1. cubic MoMgSrBaO$_6$ [F$\bar{4}$3m, #216]: PET-MAD-S 1.6 (machine-learned potential) (remark: without LO-TO splitting) highest-frequency Γ mode without LO–TO splitting 800 cm-1